Computed values

tetragonal Pt2VSi3 in P-4m2 by PBEsol → unit cell volume 96.13 Å³, number of atoms in the cell 6
cubic Pu3CuK4O12 in Im-3m by r²SCAN → unit cell volume 593.6 Å³, number of formula units Z 2
orthorhombic Sn2Sr5As6 in Pbam by r2SCANh → unit cell volume (Z = 2) 757.4 Å³
Pb4Sn2S2TeSe3 in Amm2 by HSE06 → unit-cell volume 708.3 Å³, number of atoms in the cell 24, volume per atom 29.51 Å³
cubic IrBiTe in P2_13 by PBE → unit cell volume (12 atoms) 288.8 Å³
tetragonal Cr2V in I4/mmm by MACE-MPA-0 (machine-learned potential) → cell volume 73.66 Å³, number of atoms in the cell 6, volume per atom 12.28 Å³
triclinic BiSbBr2F4 in P1 by r2SCAN+rVV10 → cell volume (8 atoms) 152.8 Å³, volume per atom 19.10 Å³
monoclinic Zn8Sr7BaO16 in Pm by HSEsol → cell volume V 434.9 Å³, number of formula units Z 1